First-principles data

| Compound | Symmetry | Functional | Remark | Result |
|---|---|---|---|---|
| La₁₃Ga₂ | P1̄ | r²SCAN | the magnetic order is undecided | largest atomic moment 0.12 μB; magnetisation 0.01 T; size of the spin polarisation at Fermi level 4 % |
| MgVO₂ | P4/m | HSE06 | - | largest atomic moment 2.19 μB; magnetisation 0.00 T; lead of parallel spins over the best other order -250 meV per magnetic atom |